{"formula": "Mn₃Sb(PO₄)₄", "sg": "Cm", "case": "121Sb Mössbauer effect", "xc": "r2SCAN", "mean isomer shift against InSb [mm/s]": -1.44}